When silicon magnesium yttrium oxide glass (Si0.52Mg0.43Y0.05O1.545) is calculated with r²SCAN (remark: a learned potential made the glass), the calculated E_gap (incl. tail states) is 4.302 eV.
When Si25.4Sc9.7Ta2.2O45.7N16.9 glass is calculated with r²SCAN (remark: a learned potential made the glass), the calculated E_gap (incl. tail states) is 3.185 eV.
We ran HSE on La21.9Si18O42.7N17.4 glass (remark: a learned potential made the glass) and found that its calculated E_gap (incl. tail states) is 4.082 eV.